Computed values

| compound | symmetry | system | lab value | theory | theoretical band gap [eV] |
|---|---|---|---|---|---|
| Ti12CO3N2 | Cmm2, orthorhombic | at 10 GPa | - | HSE | 0.0 |
| gallium(II) sulfide | P-6m2, hexagonal | - | GaS (P63/mmc): band gap = 2.5 eV | HSE | 2.4 |
| C8H7Cl2N3S | P-1, triclinic | - | - | r2SCAN+rVV10 | 2.2 |
| Sr2Ca4TeSe2S3 | C2, monoclinic | - | - | optB86b-vdW | 2.0 |
| Ni4CuAl5 | P4/mmm, tetragonal | (110) slab, 8.2 Å thick film | - | HSE12 | 0.0 |
| Zn4NiSe5 | P1, triclinic | - | - | HSE | 1.8 |
| Ca8Hg6AlCd | Cmmm, orthorhombic | - | - | GGA-PBEsol | 0.0 |
| tetragonal strontium molybdate | - | using the r²SCAN-relaxed structure | - | HSE | 5.2 |